Formula, Space group, experimental value, Functional, Remark, Heat of formation [eV atom⁻¹]
CuAl₂AsS₂, "I-4m2, No. 119", -, r2SCAN, -, -0.83
ordered ScIr₂Ga₀.₅Al₀.₅, "P4/mmm, No. 123", -, r2SCAN, -, -0.98
C₄H₉Cl₂F₃O₃PSeSb, "P2₁/c, No. 14", -, HSE06+D3(BJ), -, -0.62
PdRhO₃, "Cmmm, No. 65", -, r2SCAN, -, -0.72
YIn2Ga2, I4/mmm, -, WC, -, -0.15
dimolybdenum carbide (Mo₂C), "I4₁/amd, No. 141", "Mo2C (β, hexagonal, P63/mmc): formation enthalpy = -46 kJ/mol (298 K)", r2SCAN, -, -0.06
CsRuO₂, "I-42d, No. 122", -, HSE06, -, -0.84
MoNiSi2, Cm, -, HSE06, doubtful: it includes the strain energy of another functional's geometry, -0.29
ScHf₁₃As₁₄, "P6₃, No. 173", -, r2SCAN, -, -1.19
RuRh4Pt7, P-3m1, -, PBEsol, -, 0.01
LaIrSn₃, "I4mm, No. 107", -, HSE06, doubtful: it includes the strain energy of another functional's geometry, -0.68
Ce₃Pr₂NdN₆, "C2/m, No. 12", -, r2SCAN, -, -1.64
Ga₂AlNSb₂, "P3m1, No. 156", -, HSE06, doubtful: it includes the strain energy of another functional's geometry, 0.11
MgCO₃·5H₂O, "P-1, No. 2", -, r²SCAN+rVV10, -, -1.34
CoNi₃Cu₄, "Fmm2, No. 42", -, r2SCAN, -, 0.11
Tl₃LaPr₂Te₆, "C2/m, No. 12", -, r²SCAN+rVV10, -, -1.28
AuSbSe2, R-3m, -, vdW-DF-C09, -, 0.11
Sr3Ga2O6, I4/mmm, -, r²SCAN+rVV10, -, -2.71
RbNiO₂, "Cmcm, No. 63", -, PBEsol, -, -1.18
ordered Cs₀.₅K₀.₅ZnSb, "P-3m1, No. 164", -, HSE06, -, -0.48
YPd5Ga2, I4/mmm, -, r2SCAN, -, -0.79
VCrGe₂, "P4mm, No. 99", -, r2SCAN, -, 0.01
TaV₅Ir₂, "P-4m2, No. 115", -, r2SCAN, -, -0.53
Pt6Cu5Ge, Cmmm, -, r2SCAN, -, -0.25